| Crystal | Space group | Functional | Result |
|---|---|---|---|
| Ag₂MoBr₆ | R3̄ | r2SCAN+rVV10 | unit cell volume (hexagonal axes, 27 atoms) 716.3 Å³; volume per atom 26.53 Å³ |
| ordered Cd₀.₅Hg₀.₅CS₃ | R3̄ | r2SCAN+rVV10 | volume of the conventional unit cell (hexagonal axes) 605.0 Å³; number of atoms in the cell 30 |
| half-Heusler YPtSb | - | r2SCAN0 | unit cell volume 280.9 Å³; number of formula units Z 4 |
| ordered K₀.₅Li₀.₅AlS₂ | P2₁ | r2SCAN+rVV10 | cell volume 365.3 Å³; number of atoms in the cell 16 |